First-principles data

## K3CrF6 [Fm-3m]
AM05 results
total magnetic moment per formula unit: 3.0 μB